Simulation summary

LaYO3 in R-3 was studied in DFT (r2SCAN), where its cell volume V (hexagonal axes) equals 481.5 Å³, its number of formula units Z equals 6 and its volume per atom equals 16.05 Å³. NSn6 in P-31c was studied in GFN1-xTB (tight binding), where its cell volume V (Z = 2) equals 246.8 Å³. Ag2GeS2Se2Sr in C2 was studied in PET-OMat-S (machine-learned potential), where its cell volume V equals 398.7 Å³ and its number of atoms in the cell equals 16. Within DFT (r2SCAN), CdCsKSe2 in P-4m2 is found to have a cell volume V (5 atoms) of 177.8 Å³ and a volume per atom of 35.55 Å³. Within r2SCAN+rVV10, Hf5Sb3Zn in P6_3/mcm is found to have a cell volume V (Z = 2) of 360.5 Å³. L21 GaNbNi2 was studied in DFT (PBEsol), where its cell volume V equals 206.4 Å³ and its number of atoms in the cell equals 16. Within DFT (PBEsol), La2Nb2O7 in C2/m is found to have a cell volume V (Z = 2) of 377.1 Å³. B4OsRe in Pmma was studied in DFT (PBE), where its cell volume V equals 109.3 Å³ and its number of atoms in the cell equals 12. As6Mo2SnSr in P-1 was studied in DFT (r2SCAN), where its cell volume V (Z = 8) equals 1747 Å³. CaF48Sn8Sr7 in Fm-3m was studied in r2SCAN0, where its cell volume V equals 5230 Å³ and its number of atoms in the cell equals 256. Br3Cs2I3Se in R3m was studied in SevenNet-l3i5 (machine-learned potential), where its cell volume V (hexagonal axes) equals 1176 Å³ and its number of formula units Z equals 3. Fe5Ni3 in Cmmm was studied in DFT (PBEsol), where its cell volume V (16 atoms) equals 173.5 Å³ and its volume per atom equals 10.85 Å³. H4La2S2Sr in I4/mmm was studied in PBEsol+D3(BJ)+SOC, where its cell volume V equals 292.5 Å³ and its number of atoms in the cell equals 18. Within DFT-LDA, As2Zn in P-3m1 is found to have a cell volume V (Z = 1) of 54.10 Å³. C4TiW2Zr in P2/m was studied in r2SCAN+SOC, where its cell volume V (8 atoms) equals 86.93 Å³. HfO6Pb2Zr in Amm2 was studied in DFT (PBEsol), where its cell volume V (20 atoms) equals 284.2 Å³. CrGe3Ti4 in I4/mcm was studied in DFT (r2SCAN), where its cell volume V equals 492.2 Å³, its number of atoms in the cell equals 32 and its volume per atom equals 15.38 Å³. Within PET-OMat-S (machine-learned potential), GaMnNiPt in F-43m is found to have a cell volume V of 219.5 Å³ and a number of atoms in the cell of 16. Within DFT-LDA, GeLaO8SiTa in I-4m2 is found to have a cell volume V (24 atoms) of 288.3 Å³. Within optB86b-vdW, beta-MnS is found to have a cell volume V (8 atoms) of 160.4 Å³. Within vdW-DF-cx, Cd2BeS2Te in P3m1 is found to have a cell volume V (6 atoms) of 145.5 Å³. La2MgO6Ti in R-3 was studied in MACE-MPA-0 (machine-learned potential), where its cell volume V (hexagonal axes) equals 372.2 Å³ and its number of atoms in the cell equals 30. Within PBEsol+D3(BJ), AlAs2Ga2InP2 in P2 is found to have a cell volume V of 176.2 Å³ and a number of atoms in the cell of 8. Within DFT-LDA, Ag2CdSiSe4 in I-42m is found to have a cell volume V (16 atoms) of 385.7 Å³. Within DFT (PBEsol), Si2P2O in Cmc21 is found to have a cell volume V (20 atoms) of 359.6 Å³ and a volume per atom of 17.98 Å³. Au3Cu3Nb2Se8 in P-43m was studied in DFT (r2SCAN), where its cell volume V equals 1606 Å³ and its number of atoms in the cell equals 64. GeMnV in P-62m was studied in DFT (r2SCAN), where its cell volume V (9 atoms) equals 127.9 Å³ and its volume per atom equals 14.21 Å³. Within DFT (r2SCAN), Al4Ga2LaPd in P4/mmm is found to have a cell volume V of 151.0 Å³ and a number of atoms in the cell of 8. PtSnTe4 in Imma was studied in SG4, where its cell volume V (24 atoms) equals 713.2 Å³ and its volume per atom equals 29.72 Å³. Within DFT (r2SCAN), InMg2Ru in Imm2 is found to have a cell volume V of 140.1 Å³ and a number of formula units Z of 2. Within DFT (PBEsol), Al2B6Fe2Si in Cmmm is found to have a cell volume V (22 atoms) of 183.9 Å³ and a volume per atom of 8.360 Å³. Within r2SCAN+rVV10, ilmenite-type CaO3Pb is found to have a cell volume V (hexagonal axes, 30 atoms) of 428.9 Å³.